We ran r2SCAN on AcRh3Sn2 (#191) and found that its mean atoms-in-molecules (AIM) basin volume for Ac is 25.2 Å³, its mean atoms-in-molecules (AIM) basin volume for Rh is 20.8 Å³ and its mean atoms-in-molecules (AIM) basin volume for Sn is 18.1 Å³.
We ran HSE06 on ZnNiSe2 (#25) and found that its computed lowest direct bandgap is 1.90 eV.
We ran HSE06 on a titanium interstitial (Ti_i) in Sr5Ti2N6 (#15) (remark: further charges may be stable) and found that its trap level E_t − E_v (+4/+3) is 1.44 eV, its trap depth E_c − E_t (+4/+3) is 1.15 eV, its trap level E_t − E_v (+3/+2) is 1.87 eV, its trap depth E_c − E_t (+3/+2) is 0.72 eV, its trap level E_t − E_v (+2/+1) is 2.22 eV and its trap depth E_c − E_t (+2/+1) is 0.37 eV.
We ran r2SCAN on ZnInGa6 (#25) and found that its Zn 3d partial density of states at the Fermi level per eV per Zn atom is 0.012, its In 5s partial density of states at the Fermi level per eV per In atom is 0.092, its In 5p partial density of states at the Fermi level per eV per In atom is 0.24, its Ga 4s partial density of states at the Fermi level per eV per Ga atom is 0.083 and its Ga 4p partial density of states at the Fermi level per eV per Ga atom is 0.28.
We ran r²SCAN+rVV10 on Sr3Pd2Sb4 (C2/m) and found that its reflectivity at 450 nm is 42 %, its reflectivity at 550 nm is 42 %, its reflectivity at 633 nm is 45 % and its reflectivity at 650 nm is 45 %.
We ran r2SCAN on Pd5GaBr2 (#139) and found that its atomic volume is 19.4 Å3/atom.
We ran r2SCAN on ScZr2In3 (#65) and found that its formation energy per atom is -0.46 eV atom⁻¹.
When MgFe2SbO6 (#1) is calculated with r²SCAN+U, the net spin magnetisation including spin-orbit coupling is 1.00 μB per formula unit.